Computed values

At the r²SCAN+rVV10 level, monoclinic Cs₄HBr₂F in P2/m shows an electrons per atom (filled shells, Cs 5p) of 6.0, a band centre from the valence band top (filled shells, Cs 5p) of -7.94 eV, an electrons per atom (filled shells, H 1s) of 1.6, a band centre from the valence band top (filled shells, H 1s) of -0.11 eV, an electrons per atom (filled shells, Br 4p) of 5.8 and a band centre from the valence band top (filled shells, Br 4p) of -1.89 eV.
According to r²SCAN with HSE06 band edges, Cs vacancy in CsCa(N3)3·H2O in P-1 (remark: further charges may be stable) has a zero phonon line (electron capture at charge 0) of 3.85 eV, a relaxation energy (electron capture at charge 0) of 0.98 eV, a mean phonon energy (electron capture at charge 0) of 61 meV, a classical barrier to nonradiative capture (electron capture at charge 0) of 2.10 eV, an emission peak if radiative (electron capture at charge 0) of 2.87 eV and an emission width at 300 K (electron capture at charge 0) of 0.63 eV.
At the PBEsol level, LiMgPdSn-type MnFeCoSi shows a Poisson's ratio (Hill average) of 0.299, a longitudinal speed of sound in a polycrystal of 7.319 km/s, a transverse speed of sound in a polycrystal of 3.918 km/s and an elastic Debye temperature of 593.2 K.
At the r2SCAN level, the interface between TiRu and α-Ga₂O₃(112̄0) shows an interface energy of -2.45 J/m².
At the HSE06 level, the (100) orthorhombic Na₅MnO₄ surface in Pmn2₁ (Na-terminated, with Na and O beneath, from the bulk band edges) shows a surface ionization energy of 4.0 eV.
At the HSE06 level, the (001) orthorhombic CaPd₂Sn surface in Pmmn (10.6 Å thick film) (remark: doubtful: it includes the strain energy of another functional's geometry) shows a surface energy of 0.6 J/m2.
According to PBEsol+D3(BJ)-ATM, tetragonal VPt in P4/mmm (-1% uniaxial deformation along [001]) has a theoretical band gap of 0.0 eV.
According to r²SCAN+rVV10, GaAs(110) covered by YGa₂(101̄1) has a shortest distance across of 2.55 Å and an interface dipole of 0.02 eV.